{"compound": "Pd3CuAu", "space_group": "C2/c", "method": "DFT-r2SCAN", "4d-projected local density of states at the Fermi level per eV per palladium atom": 0.93, "3d-projected local density of states at the Fermi level per eV per copper atom": 0.22, "5d-projected local density of states at the Fermi level per eV per gold atom": 0.26}
{"compound": "germanium (Ge)", "space_group": "P-3m1", "system": "substitutional vanadium impurity, 1 out of 36", "method": "DFT-r2SCAN", "lattice constant a [Å]": 4.001, "c lattice constant [Å]": 6.620, "average of the 4 shortest interatomic distances from the doping site [Å]": 2.482, "lattice volume change on a per-atom basis [%]": 0.675}
{"compound": "AgSnO(PO4)", "space_group": "C2/c", "system": "Al dopant on a Sn site (Al_Sn), in equilibrium with the host's decomposition products", "method": "r²SCAN with HSE06 band edges", "remark": "further charges may be stable", "defect formation energy ΔH_D,q (q = -1, E_F = E_V) [eV]": 2.12}
{"compound": "Fe4AlSi3", "space_group": "R3", "system": "double counting: fixed, bands: r2scan, kelvin: 600", "method": "r²SCAN+DMFT at 600 K with a fixed double counting, paramagnetic", "PM-state E_gap (DMFT) [eV]": 0.0, "DMFT instantaneous local magnetic moment [μB]": 1.626}
{"compound": "Cs3Y3NpSe8", "space_group": "R-3m", "method": "r²SCAN+rVV10", "EFG V_zz (Cs) [×10²¹ V/m²]": -13.0, "η_Q(Cs)": 0.51, "unsigned quadrupole coupling constant (QCC) of Cs [MHz]": 1.08, "highest pure quadrupole resonance frequency of cesium [MHz]": 0.225, "EFG V_zz (Y) [×10²¹ V/m²]": 1.55, "η_Q(Y)": 0.11}
{"compound": "Ta5Nb5Ru2", "space_group": "P2/m", "system": "superlattice, 1/1 stacking", "method": "SCAN", "remark": "doubtful: it includes the strain energy of another functional's geometry", "ΔH_f [eV per atom]": -0.2}
{"compound": "Ba4PBiO", "space_group": "I4mm", "method": "PET-OMAD-S (machine-learned potential)", "elastic stiffness c44 [GPa]": 13.16, "Poisson's ratio ν_H in the Hill approximation": 0.322, "v_L (polycrystal) [km s⁻¹]": 3.072, "transverse elastic wave velocity in the polycrystal [km s⁻¹]": 1.575, "Θ_D (elastic) [K]": 161.9}
{"compound": "hexagonal MoSe2(0001)/tetragonal BaMoO4(001) heterojunction", "method": "r²SCAN+rVV10 with HSE06 band edges", "valence band discontinuity ΔE_v (positive if higher in MoSe2) [eV]": 2.65, "conduction band discontinuity ΔE_c (positive if higher in MoSe2) [eV]": -1.47}